{"formula": "C2VZr", "sg": "P4/mmm, #123", "xc": "RPBE", "volume of the conventional unit cell [Å³]": 45.23, "number of formula units Z": 1}
{"formula": "hafnium titanate (HfTiO4)", "sg": "I-4m2, #119", "xc": "RPBE", "volume of the conventional unit cell [Å³]": 159.0, "number of atoms in the cell": 12}
{"formula": "Sr2InO3F", "sg": "P4/nmm", "xc": "HISS", "volume of the conventional unit cell (14 atoms) [Å³]": 217.1}
{"formula": "CdCu2Mg2", "sg": "I4/mmm, #139", "xc": "MACE-MPA-0 (machine-learned potential)", "volume of the conventional unit cell (10 atoms) [Å³]": 190.4, "volume per atom [Å³]": 19.04}
{"formula": "GeSn", "sg": "Cm, #8", "xc": "r2SCAN meta-GGA", "volume of the conventional unit cell [Å³]": 695.4, "number of formula units Z": 12}
{"formula": "GdPdSi3", "sg": "I4mm", "xc": "r2SCAN+rVV10", "volume of the conventional unit cell [Å³]": 172.5, "number of atoms in the cell": 10}
{"formula": "Al2Ge2Y", "sg": "P-3m1, #164", "xc": "MACE-MPA-0 (machine-learned potential)", "volume of the conventional unit cell (Z = 1) [Å³]": 105.3, "volume per atom [Å³]": 21.05}
{"formula": "C2Ge2PbSi3", "sg": "Pm, #6", "xc": "DFT (PBE)", "volume of the conventional unit cell (16 atoms) [Å³]": 280.2, "volume per atom [Å³]": 17.51}
{"formula": "WC-type molybdenum phosphide", "xc": "OFR2", "volume of the conventional unit cell [Å³]": 28.65, "number of atoms in the cell": 2}
{"formula": "BaRh2Cd", "sg": "Pmmn", "xc": "r2SCAN meta-GGA", "volume of the conventional unit cell [Å³]": 203.8, "number of formula units Z": 2, "volume per atom [Å³]": 25.47}
{"formula": "BaO2Pb", "sg": "P4/mmm, #123", "xc": "r2SCAN meta-GGA", "volume of the conventional unit cell [Å³]": 77.81, "number of atoms in the cell": 4, "volume per atom [Å³]": 19.45}
{"formula": "3C-elemental silver", "xc": "r2SCAN meta-GGA", "volume of the conventional unit cell (4 atoms) [Å³]": 69.22}